First-principles data

La₆PtSn₂ (#189) by r²SCAN -> Vzz at the Sn nucleus 3.53 ×10²¹ V/m², EFG asymmetry parameter η at the Sn site 0.26
Ti₆TaZn₅ (#71) by r²SCAN -> Vzz at the Ta nucleus 2.20 ×10²¹ V/m², EFG asymmetry parameter η at the Ta site 0.80, modulus of the tantalum nuclear quadrupole coupling e²Qq/h 169 MHz, highest NQR transition frequency for Ta 33.6 MHz
Na₂AgRhF₈ (#65) by r²SCAN -> Vzz at the Na nucleus -0.46 ×10²¹ V/m², EFG asymmetry parameter η at the Na site 0.84, modulus of the sodium nuclear quadrupole coupling e²Qq/h 1.16 MHz, highest NQR transition frequency for Na 0.642 MHz, Vzz at the Ag nucleus 7.06 ×10²¹ V/m², EFG asymmetry parameter η at the Ag site 0.48
Ta₂IrS₆ (#12) by r2SCAN+rVV10 -> Vzz at the Ta nucleus -9.13 ×10²¹ V/m², EFG asymmetry parameter η at the Ta site 0.49, modulus of the tantalum nuclear quadrupole coupling e²Qq/h 700 MHz, highest NQR transition frequency for Ta 146 MHz
Cu₂Au₄Ga (#139) by r²SCAN -> Vzz at the Cu nucleus -1.86 ×10²¹ V/m², EFG asymmetry parameter η at the Cu site 0.03, modulus of the copper nuclear quadrupole coupling e²Qq/h 9.91 MHz, highest NQR transition frequency for Cu 4.95 MHz, Vzz at the Ga nucleus -1.38 ×10²¹ V/m², EFG asymmetry parameter η at the Ga site 0.00
Ag2HfTe3 (C2/m) by r2SCAN+rVV10 -> Vzz at the Hf nucleus -12.8 ×10²¹ V/m², EFG asymmetry parameter η at the Hf site 0.24, modulus of the hafnium nuclear quadrupole coupling e²Qq/h 1040 MHz, highest NQR transition frequency for Hf 222 MHz
Sr4BiO(PO4)3 (P21/m) by r²SCAN -> Vzz at the Bi nucleus -106 ×10²¹ V/m², EFG asymmetry parameter η at the Bi site 0.00, modulus of the bismuth nuclear quadrupole coupling e²Qq/h 1077 MHz, highest NQR transition frequency for Bi 180 MHz
KPdPS₄ (#140) by r2SCAN+rVV10 -> Vzz at the K nucleus 1.22 ×10²¹ V/m², EFG asymmetry parameter η at the K site 0.00, modulus of the potassium nuclear quadrupole coupling e²Qq/h 1.78 MHz, highest NQR transition frequency for K 0.890 MHz, Vzz at the P nucleus -1.46 ×10²¹ V/m², EFG asymmetry parameter η at the P site 0.00
ZrRh2Si2 (I4/mmm) by r²SCAN -> Vzz at the Zr nucleus -1.95 ×10²¹ V/m², EFG asymmetry parameter η at the Zr site 0.00, modulus of the zirconium nuclear quadrupole coupling e²Qq/h 8.30 MHz, highest NQR transition frequency for Zr 2.49 MHz, Vzz at the Rh nucleus 2.19 ×10²¹ V/m², EFG asymmetry parameter η at the Rh site 0.00
Y2MgPd (P4/mmm) by r²SCAN -> Vzz at the Pd nucleus -3.07 ×10²¹ V/m², EFG asymmetry parameter η at the Pd site 0.00, modulus of the palladium nuclear quadrupole coupling e²Qq/h 48.9 MHz, highest NQR transition frequency for Pd 14.7 MHz
Nb₂MoSe₂S₄ (#8) by r2SCAN+rVV10 -> Vzz at the Mo nucleus -7.12 ×10²¹ V/m², EFG asymmetry parameter η at the Mo site 0.01, modulus of the molybdenum nuclear quadrupole coupling e²Qq/h 3.78 MHz, highest NQR transition frequency for Mo 1.14 MHz
CaNi₁₂B₆ (#166) by r²SCAN -> Vzz at the Ca nucleus -0.97 ×10²¹ V/m², EFG asymmetry parameter η at the Ca site 0.00, modulus of the calcium nuclear quadrupole coupling e²Qq/h 0.953 MHz, highest NQR transition frequency for Ca 0.204 MHz, Vzz at the B nucleus 0.61 ×10²¹ V/m², EFG asymmetry parameter η at the B site 0.34
Ba₂Pd₄BiSb₃ (#115) by r2SCAN+rVV10 -> Vzz at the Ba nucleus 2.01 ×10²¹ V/m², EFG asymmetry parameter η at the Ba site 0.36, modulus of the barium nuclear quadrupole coupling e²Qq/h 11.5 MHz, highest NQR transition frequency for Ba 5.86 MHz, Vzz at the Bi nucleus -61.6 ×10²¹ V/m², EFG asymmetry parameter η at the Bi site 0.00
Cd(OH)F (cadmium hydroxide fluoride) (#19) by r²SCAN -> Vzz at the H nucleus 3.59 ×10²¹ V/m², EFG asymmetry parameter η at the H site 0.02, modulus of the hydrogen nuclear quadrupole coupling e²Qq/h 0.248 MHz, highest NQR transition frequency for H 0.188 MHz, Vzz at the F nucleus -3.10 ×10²¹ V/m², EFG asymmetry parameter η at the F site 0.94
Cs₂Fe(CO₃)₂ (#12) by r2SCAN+U -> Vzz at the Cs nucleus 6.95 ×10²¹ V/m², EFG asymmetry parameter η at the Cs site 0.23, modulus of the cesium nuclear quadrupole coupling e²Qq/h 0.576 MHz, highest NQR transition frequency for Cs 0.123 MHz, Vzz at the Fe nucleus -15.4 ×10²¹ V/m², EFG asymmetry parameter η at the Fe site 0.86
Cs₃Re₃S₄I₄ (#225) by r2SCAN+rVV10 -> Vzz at the Cs nucleus -2.28 ×10²¹ V/m², EFG asymmetry parameter η at the Cs site 0.10, modulus of the cesium nuclear quadrupole coupling e²Qq/h 0.189 MHz, highest NQR transition frequency for Cs 0.041 MHz, Vzz at the Re nucleus 4.55 ×10²¹ V/m², EFG asymmetry parameter η at the Re site 0.00
LaRu2Zn2B (P4/mmm) by r²SCAN -> Vzz at the La nucleus -18.8 ×10²¹ V/m², EFG asymmetry parameter η at the La site 0.00, modulus of the lanthanum nuclear quadrupole coupling e²Qq/h 93.4 MHz, highest NQR transition frequency for La 20.0 MHz, Vzz at the Ru nucleus 12.8 ×10²¹ V/m², EFG asymmetry parameter η at the Ru site 0.52
Mg3InGa (P21/m) by r²SCAN -> Vzz at the In nucleus -2.82 ×10²¹ V/m², EFG asymmetry parameter η at the In site 0.32, modulus of the indium nuclear quadrupole coupling e²Qq/h 52.6 MHz, highest NQR transition frequency for In 8.69 MHz, Vzz at the Ga nucleus -1.78 ×10²¹ V/m², EFG asymmetry parameter η at the Ga site 0.36
Ba2CuAl (R3m) by r2SCAN+rVV10 -> Vzz at the Cu nucleus 5.56 ×10²¹ V/m², EFG asymmetry parameter η at the Cu site 0.00, modulus of the copper nuclear quadrupole coupling e²Qq/h 29.6 MHz, highest NQR transition frequency for Cu 14.8 MHz, Vzz at the Al nucleus 0.95 ×10²¹ V/m², EFG asymmetry parameter η at the Al site 0.00
ScPtZn₁₁ (#12) by r²SCAN -> Vzz at the Sc nucleus -0.61 ×10²¹ V/m², EFG asymmetry parameter η at the Sc site 0.59, modulus of the scandium nuclear quadrupole coupling e²Qq/h 3.26 MHz, highest NQR transition frequency for Sc 0.674 MHz
Li3PO4 (Pnma) by r²SCAN -> Vzz at the P nucleus 0.157 ×10²¹ V/m², EFG asymmetry parameter η at the P site 0.89
BaU₂N₄ (#227) by r²SCAN -> Vzz at the Ba nucleus 0.00 ×10²¹ V/m², Vzz at the N nucleus 0.013 ×10²¹ V/m², EFG asymmetry parameter η at the N site 0.00, modulus of the nitrogen nuclear quadrupole coupling e²Qq/h 0.0064 MHz, highest NQR transition frequency for N 0.0048 MHz
Sc₅MgSb₆ (#12) by r2SCAN+rVV10 -> Vzz at the Mg nucleus 0.04 ×10²¹ V/m²
Er(SeO3)F (P21/c) by r²SCAN -> Vzz at the Se nucleus -36.4 ×10²¹ V/m², EFG asymmetry parameter η at the Se site 0.20, Vzz at the F nucleus 3.58 ×10²¹ V/m², EFG asymmetry parameter η at the F site 0.58
Sr₈RhAu₂In (#10) by r²SCAN -> Vzz at the Rh nucleus -1.72 ×10²¹ V/m², Vzz at the In nucleus 9.17 ×10²¹ V/m², EFG asymmetry parameter η at the In site 0.24, modulus of the indium nuclear quadrupole coupling e²Qq/h 171 MHz, highest NQR transition frequency for In 28.4 MHz
Cs₃Pb₂PaSe₆ (#12) by r2SCAN+rVV10 -> Vzz at the Pb nucleus -2.42 ×10²¹ V/m², EFG asymmetry parameter η at the Pb site 0.73, Vzz at the Pa nucleus 8.96 ×10²¹ V/m², EFG asymmetry parameter η at the Pa site 0.28
TiMnRu₂ (#123) by r²SCAN -> Vzz at the Ti nucleus -0.28 ×10²¹ V/m², EFG asymmetry parameter η at the Ti site 0.00, modulus of the titanium nuclear quadrupole coupling e²Qq/h 1.65 MHz, highest NQR transition frequency for Ti 0.354 MHz, Vzz at the Mn nucleus 0.14 ×10²¹ V/m², EFG asymmetry parameter η at the Mn site 0.00
GdSb₂O₄I (#123) by r²SCAN -> Vzz at the I nucleus 16.8 ×10²¹ V/m², EFG asymmetry parameter η at the I site 0.00, modulus of the iodine nuclear quadrupole coupling e²Qq/h 280 MHz, highest NQR transition frequency for I 83.9 MHz
La₂CoAuN (#123) by r²SCAN -> Vzz at the La nucleus -22.6 ×10²¹ V/m², EFG asymmetry parameter η at the La site 0.06, modulus of the lanthanum nuclear quadrupole coupling e²Qq/h 112 MHz, highest NQR transition frequency for La 24.1 MHz, Vzz at the Co nucleus -7.26 ×10²¹ V/m², EFG asymmetry parameter η at the Co site 0.14
ZrNiPdAl₅ (#107) by r²SCAN -> Vzz at the Zr nucleus -2.44 ×10²¹ V/m², EFG asymmetry parameter η at the Zr site 0.00, modulus of the zirconium nuclear quadrupole coupling e²Qq/h 10.4 MHz, highest NQR transition frequency for Zr 3.11 MHz, Vzz at the Ni nucleus -1.10 ×10²¹ V/m², EFG asymmetry parameter η at the Ni site 0.00
YPd₆Ge₄ (#187) by r²SCAN -> Vzz at the Y nucleus -4.34 ×10²¹ V/m², EFG asymmetry parameter η at the Y site 0.00
CaRhPt₂B (#123) by r²SCAN -> Vzz at the B nucleus -0.07 ×10²¹ V/m², EFG asymmetry parameter η at the B site 0.00, modulus of the boron nuclear quadrupole coupling e²Qq/h 0.068 MHz, highest NQR transition frequency for B 0.034 MHz